Computed values

With r2SCAN meta-GGA, we obtain for Mg4PdPtSi2 (space group P-6m2) (remark: metallic, and in good metals electrons carry most of the heat) a B/G ratio of 1.60, a compressional wave velocity of 5.71 km s⁻¹, a transverse sound velocity of 3.33 km s⁻¹, an average sound speed v_avg of 3.69 km s⁻¹, a Debye temp. of 428 K and a minimal lattice thermal conductivity (k_min) of 1.0 W/(m K).
Calculations on AsNbO4 (space group P21) with HSE06 hybrid DFT yield a calculated maximum bandgap in the neighbourhood of the Fermi energy of 4.146 eV and a calculated energy of the lowest unoccupied state relative to the highest occupied state of 4.146 eV.
Calculations on Ca2OSnSr (space group P4/mmm) with HSE06 hybrid DFT yield a calculated VBM–CBM gap of 0.00 eV.
With r2SCAN meta-GGA, we obtain for Au4Ga4In3 (space group Immm) a formation enthalpy of -0.17 eV atom⁻¹.
Calculations on Ag2GeO3 (space group P212121) with r2SCAN (on a learned potential's structures, which DFT didn't relax again where its forces were small, with any size correction from that potential's own relaxations) (remark: here with no correction for the supercell's size) yield a migration energy Em of Cu_i along the easiest route of 0.686 eV.
Calculations on In2OSr6 (space group Fm-3m) (+1% strain applied along the [111] axis) with DFT-LDA yield a calculated VBM–CBM gap of 0.00 eV.
Calculations on GaLi2PrS4 (space group I-42m) (carriers: electrons) with PBEsol, with HSE06's band energies yield an acoustic-mode share of the resistance to electron transport, to the nearest 5 percent of 5 % and a DOS effective mass m*d of electrons with HSE06 band energies of 2.68 m_0.
With r2SCAN+rVV10 with HSE06 band edges, we obtain for P41212 TeO2(101) on I41/amd ZrSiO4(110) a valence band offset of TeO2 with respect to ZrSiO4 of 1.44 eV and a conduction band offset of TeO2 with respect to ZrSiO4 of -0.923 eV.
With r2SCAN meta-GGA, we obtain for CrO6PaPt (space group P-31c) an electron effective mass in the ab plane of 2.6 m_0 and an effective mass of electrons along the crystallographic c axis of 1.7 m_0.
Calculations on C on O's site in delafossite LaCuO2 (space group R-3m) (in the growth that favours it most) with r2SCAN with HSE06 band edges yield a formation energy E_f of the defect with charge 0 for a Fermi level at the top of the valence band of 8.47 eV, a formation energy E_f of the defect with charge -1 for a Fermi level at the top of the valence band of 10.93 eV and a formation energy E_f of the defect with charge -2 for a Fermi level at the top of the valence band of 14.00 eV.
Calculations on Au3Sn6BiSb2 (space group C2/m) (-0.75% uniaxial strain along [001]) with PET-OMat-S (machine-learned potential) yield an average volume per atom of 26.8 A^3/atom.
Calculations on a (011) slab of Ag2AsO6V (space group P-1) with r2SCAN meta-GGA yield a surface energy per unit area of 0.29 J/m^2.
Calculations on Si3Y (space group I4/mmm) with r2SCAN meta-GGA yield a mean Y Bader volume of 15.0 Å3 and a mean Si Bader volume of 18.5 Å3.
With r2SCAN+rVV10, we obtain for Br8CsK2Tc (space group P2/m) a me* of 0.07 m_0.
Calculations on Sc4Zr2Cu8Be12Zn3 (space group I4/mmm) with r2SCAN meta-GGA yield an average volume per atom of 12.5 A^3/atom.
Calculations on Ge3Mo3NiSi (space group R3) (slab: large) with RPBE yield a H adsorption energy (RPBE) of -0.15 eV, a N adsorption energy (RPBE) of -0.35 eV and a ΔE_H* − ΔE_N* (RPBE) of 0.20 eV.